Calculated properties

| Compound | Symmetry | Case | Theory | Result |
|---|---|---|---|---|
| Mg₂NCl | P6₃/mmc, hexagonal | - | DFT-PBEsol | wavenumber of the lowest-lying optical phonon at the Brillouin zone centre (negative if imaginary) 56.41 cm-1; average κ_L at 300 K 10.46 W/m-K; lattice thermal conductivity κ_⊥ (normal to c) at 300 K 12.79 W/m-K; κ_L,c(300 K) 5.803 W/m-K; orientation-averaged phonon thermal conductivity at 300 K for isotopically pure material 11.03 W/m-K |
| HfZrTi₂P₂ | I4mm, tetragonal | - | DFT-PBEsol | wavenumber of the lowest-lying optical phonon at the Brillouin zone centre (negative if imaginary) 127.8 cm-1 |
| B₂Al₄P₅As | P3m1, trigonal | - | DFT-r2SCAN | wavenumber of the lowest-lying optical phonon at the Brillouin zone centre (negative if imaginary) 62.33 cm-1 |
| L12 TiPt3 | Pm-3m | at 12 GPa | DFT-r2SCAN | wavenumber of the lowest-lying optical phonon at the Brillouin zone centre (negative if imaginary) 113.8 cm-1 |